DFT results

Cd₅PbSeTe₅ [P3m1, #156]
functional: GGA-PBE
volume of the conventional unit cell (Z = 1): 442.9 Å³

InAl2Sb3 [I-4m2]
functional: GGA-PBEsol
volume of the conventional unit cell (Z = 2): 369.4 Å³

MgCu₂GeSe₄ [I4̄, #82]
functional: r²SCAN
volume of the conventional unit cell (16 atoms): 362.2 Å³

SnZr₄Hf₆O₂₁ [P1̄, #2]
functional: r²SCAN
volume of the conventional unit cell: 771.8 Å³
number of formula units Z: 2
volume per atom: 12.06 Å³